DFT results

When tetragonal GaInPt (P4/nmm) is calculated with PET-OMat-S (machine-learned potential), the cell volume V (Z = 2) is 122.0 Å³.
When tetragonal Al<sub>3</sub>Co<sub>4</sub>Ta (I4/mmm) is calculated with PET-OMat-S (machine-learned potential), the cell volume V is 198.9 Å³ and the number of formula units Z is 2.